Calculated properties

A (010) slab of As2 Cs2 Pt1 (Cmcm, no. 63) was studied in HSE06, as a correction to r2SCAN, where its depth of the HSE06 conduction band minimum below the vacuum level equals 0.59 eV and its surface ionisation energy (IE) of the most stable crystal face calculated with HSE06 equals 2.15 eV.